Computed values

Formula; Space group; Method; Average LO phonon energy [meV]; High-frequency dielectric constant ε∞ used in the polaron model; Static dielectric constant ε0 in the Fröhlich polaron model
zinc beryllium nitride ZnBe2N2; R-3m, rhombohedral; DFT (r2SCAN); 75; 6.36; 11.5